Computed values

With revTPSS, we obtain for BaZrPb2O6 (space group P4mm) (remark: doubtful: it includes the strain energy of another functional's geometry) a formation energy from the elements of -2.1 eV/atom. With PBEsol, we obtain for Ag2Sb2SeS5 (space group Cm) (pressure: 1.5 GPa) a volume per atom of 23 A^3/atom. Calculations on BaNiBiAs (space group P4/nmm) with r²SCAN+rVV10 yield a Ba-site Vzz of -4.82 ×10²¹ V/m², a Ba quadrupolar asymmetry parameter ηQ of 0.00, a magnitude of the Ba quadrupole coupling constant of 27.5 MHz, a highest zero-field quadrupole resonance frequency of the Ba nuclei of 13.8 MHz, a Ni-site Vzz of -0.69 ×10²¹ V/m² and a Ni quadrupolar asymmetry parameter ηQ of 0.00. With r²SCAN, we obtain for Ni5Cu (space group P4/mmm) a shear modulus of 96.4 GPa, a Young's modulus of elasticity of 251 GPa, a negative ratio of transverse to axial strain of 0.30, a theoretical density of 9.28 g/cm3, a bulk modulus B of 209 GPa and a universal anisotropy of 0.89.